First-principles data

| Formula | Space group | Case | Theory | Remark | Result | experiment |
|---|---|---|---|---|---|---|
| Bi1 Cu1 Pd14 | Amm2, no. 38 | - | DFT-r2SCAN | - | N_4d(E_F) of Pd in states/(eV·Pd atom) 1.20; N_3d(E_F) of Cu in states/(eV·Cu atom) 0.13; N_6s(E_F) of Bi in states/(eV·Bi atom) 0.095; N_6p(E_F) of Bi in states/(eV·Bi atom) 0.24 | - |
| Br10 Ni1 Y6 | P-1, no. 2 | - | HSE06 + spin-orbit coupling | - | intrinsic conductivity normalised by the relaxation time τ at 600 K 0.0020 ×10¹⁸ per Ω m s; intrinsic conductivity normalised by the relaxation time τ at 900 K 0.058 ×10¹⁸ per Ω m s | - |
| C3 Hf2 S3 Sc4 | C2/c, no. 15 | - | DFT-r2SCAN | - | bulk resistivity times mean free path along the axis where the product is largest 371 ×10⁻¹⁶ Ω m² | - |
| Sc5TaCo6 | Immm | - | DFT-r2SCAN | - | single-crystal elastic constant C44 71.0 GPa; single-crystal elastic constant C55 82.1 GPa; single-crystal elastic constant C66 71.1 GPa | - |
| Al1 As2 Li1 O7 | C2, no. 5 | - | DFT-r2SCAN | - | single-crystal elastic constant C46 22.9 GPa | - |
| C15H13FN2O3 | P-1, no. 2 | - | r2SCAN+rVV10 | - | minimum H–O interatomic distance 0.98 Å; minimum H–N interatomic distance 1.02 Å; minimum C–H interatomic distance 1.08 Å; minimum C–O interatomic distance 1.24 Å; minimum C–F interatomic distance 1.35 Å; nearest-neighbour C–C distance 1.38 Å | - |
| Rb1 S2 Sb1 | P-1, no. 2 | vacant Sb site, site 2i at 0.31 0.42 0.85 | r2SCAN+rVV10 with HSE06 band edges | further charges may be stable | E(3+/+) - E_VBM 0.12 eV; E_CBM - E(3+/+) 2.58 eV; E(+/-) - E_VBM 1.14 eV; E_CBM - E(+/-) 1.56 eV; E(-/3-) - E_VBM 1.66 eV; E_CBM - E(-/3-) 1.04 eV | - |
| Ba4 S5 Se1 | Cm, no. 8 | - | DFT-PBEsol | - | static k value 19.6 | - |
| Ba2ZnGe2OS6 | P-421m | at 300 K | DFT-r2SCAN | - | cubic anharmonic force as a percentage of the harmonic force at classical thermal displacements 18; four-phonon scattering as a percentage of all scattering of heat-carrying phonons 9; tunnelling contribution as a percentage of thermal conductivity 7 | - |
| Fe1 Pd8 Pt2 | C2/m, no. 12 | - | DFT-r2SCAN | - | abs(m_spin) on Fe (SOC) 3.61 μB; abs(m_spin) on Pd (SOC) 0.30 μB; abs(m_spin) on Pt (SOC) 0.26 μB; total spin moment (SOC included) 6.29 μB per formula unit | - |
| Ag3 Al1 Ga4 La2 | P-4m2, no. 115 | - | DFT-r2SCAN | - | bulk modulus B 83 GPa | - |
| Ni3 Zr2 | Fdd2, no. 43 | - | DFT-r2SCAN | - | single-crystal elastic constant C11 189 GPa; single-crystal elastic constant C12 155 GPa; single-crystal elastic constant C13 140 GPa; single-crystal elastic constant C22 214 GPa; single-crystal elastic constant C23 132 GPa; single-crystal elastic constant C33 172 GPa | - |
| amorphous Si36H27B21N16 at 2.413 g/cm³ | - | - | r2SCAN+rVV10 | a learned potential made the glass | Cahill-Pohl minimum thermal conductivity at 300 K 1.5 W m⁻¹ K⁻¹; Cahill-Pohl lower limit to the thermal conductivity at high T 2.1 W m⁻¹ K⁻¹; longitudinal sound velocity v_l 8.50 km s⁻¹; shear wave velocity 4.77 km s⁻¹ | - |
| wurtzite GaN | - | vacant N site | r2SCAN with HSE06 band edges | further charges may be stable | ZPL energy for electron capture by the +3 charge state 2.80 eV; mean phonon energy of the q → q − 1 electron-capture transition with q = +3 38 meV | - |
| SrMnNiGe2 | F222 | F222 order | PBEsol+DMFT | - | largest long-lived d-shell local moment in the paramagnetic state 3.277 μB; maximum equal-time d-shell moment 3.483 μB | - |
| MoSi2-type Zr2Pd | I4/mmm | neutral Pd vacancy, Pd-rich | DFT-r2SCAN | - | defect formation enthalpy ΔH_f 2.21 eV | - |
| Ba2CaSeO6 | Fm-3m | at 300 K | DFT-r2SCAN | - | lattice thermal conductivity κ_L 7.4 W m⁻¹ K⁻¹; phonon thermal conductivity of the isotopically pure crystal 7.5 W m⁻¹ K⁻¹; phonon thermal conductivity for a grain size of 100 nm 4.8 W m⁻¹ K⁻¹; lattice component of thermal diffusivity 3.1 mm²/s; isochoric heat capacity Cv 2.38 MJ/(m³ K); heat-capacity-weighted anharmonic phonon linewidth as a percentage of frequency 1.2 | - |
| In1 S1 | R3m, no. 160 | - | r2SCANh | - | calculated band gap 1.75 eV | In1 S1 (orthorhombic, Pnnm): band gap 1.9 eV |
| Al4 Ba6 O15 Sc2 | P2/c, no. 13 | Si incorporated on the Al sublattice, site 4g at 0.22 0.26 0.77, in the growth that favours it most | r2SCAN with HSE06 band edges | - | formation energy (E_F = E_g/2) -0.74 eV | - |
| Cu2CdSnTe4 | I-42m | Al on Sn's site, in the growth that favours it most | r2SCAN+rVV10 with HSE06 band edges | - | charge-state 0 formation energy (E_F at the VB maximum) 0.39 eV; charge-state -1 formation energy (E_F at the VB maximum) 0.43 eV | - |
| Ca3 Mg1 Se8 Y3 | R-3m, no. 166 | - | r2SCAN+rVV10 | - | N_3d(E_F) of Ca in states/(eV·Ca atom) 0.26; N_4d(E_F) of Y in states/(eV·Y atom) 0.64; N_4p(E_F) of Se in states/(eV·Se atom) 0.025 | - |
| C12H12Br4CuN2 | P-1, no. 2 | +1.6% biaxial strain in the (100) plane | r2SCAN+D3(BJ) | - | longest center-to-vertex distance in the Cu coordination polyhedron 2.454 Å | - |
| Al3 Mn1 Nb2 | P63/mmc, no. 194 | - | DFT-r2SCAN | - | V/N 15.5 Å3/atom | - |
| Cr1 V5 W4(110) slab | P4/mmm, no. 123 | 6.4 Å film | DFT-HSE06 | doubtful: it includes the strain energy of another functional's geometry | surface energy per unit area 3.37 J/m^2 | - |